Sr₄MgAg₃ [Pmm2]
functional: DFT-r2SCAN
reflectance (450 nm): 64 %
reflectance (550 nm): 66 %
reflectance (633 nm): 71 %
reflectance (650 nm): 72 %

WPt₆Cu₅ [Cmmm]
functional: DFT-r2SCAN
reflectance (450 nm): 62 %
reflectance (550 nm): 64 %
reflectance (633 nm): 66 %
reflectance (650 nm): 65 %

Au₅Zn [P4/mmm]
functional: DFT-r2SCAN
reflectance (450 nm): 49 %
reflectance (550 nm): 74 %
reflectance (633 nm): 91 %
reflectance (650 nm): 92 %

La6OsPt2Cl3 [C2/m]
functional: r2SCAN+rVV10
reflectance (450 nm): 34 %
reflectance (550 nm): 22 %
reflectance (633 nm): 27 %
reflectance (650 nm): 30 %

LaAgZn [Pnma]
functional: DFT-r2SCAN
reflectance (450 nm): 52 %
reflectance (550 nm): 64 %
reflectance (633 nm): 67 %
reflectance (650 nm): 67 %

Mg₄PtGa₃ [Pmm2]
functional: DFT-r2SCAN
reflectance (450 nm): 66 %
reflectance (550 nm): 73 %
reflectance (633 nm): 72 %
reflectance (650 nm): 71 %

Zr₅GeSb₃ [P6₃/mcm]
functional: DFT-r2SCAN
reflectance (450 nm): 42 %
reflectance (550 nm): 48 %
reflectance (633 nm): 55 %
reflectance (650 nm): 55 %

ScTiPd₂ [Fm3̄m]
functional: DFT-r2SCAN
reflectance (450 nm): 26 %
reflectance (550 nm): 36 %
reflectance (633 nm): 68 %
reflectance (650 nm): 71 %

ScMg4Rh5 [P4/mmm]
functional: DFT-r2SCAN
reflectance (450 nm): 49 %
reflectance (550 nm): 54 %
reflectance (633 nm): 56 %
reflectance (650 nm): 56 %

CuAgAu [P2₁/m]
functional: DFT-r2SCAN
reflectance (450 nm): 55 %
reflectance (550 nm): 65 %
reflectance (633 nm): 77 %
reflectance (650 nm): 79 %

Ba₃Ge₂Si₂ [C2/m]
functional: DFT-r2SCAN
reflectance (450 nm): 33 %
reflectance (550 nm): 36 %
reflectance (633 nm): 38 %
reflectance (650 nm): 39 %

Sr2Pd6Ge [P-3m1]
functional: DFT-r2SCAN
reflectance (450 nm): 47 %
reflectance (550 nm): 52 %
reflectance (633 nm): 54 %
reflectance (650 nm): 53 %

Ca₂NiP₂ [C2/m]
functional: DFT-r2SCAN
reflectance (450 nm): 34 %
reflectance (550 nm): 36 %
reflectance (633 nm): 35 %
reflectance (650 nm): 35 %

La2AgZn6 [Fm-3m]
functional: DFT-r2SCAN
reflectance (450 nm): 56 %
reflectance (550 nm): 67 %
reflectance (633 nm): 70 %
reflectance (650 nm): 70 %

BaNi₂Rh [Pmmn]
functional: DFT-r2SCAN
reflectance (450 nm): 51 %
reflectance (550 nm): 54 %
reflectance (633 nm): 56 %
reflectance (650 nm): 57 %

AgZnAl₆ [Amm2]
functional: DFT-r2SCAN
reflectance (450 nm): 84 %
reflectance (550 nm): 81 %
reflectance (633 nm): 83 %
reflectance (650 nm): 83 %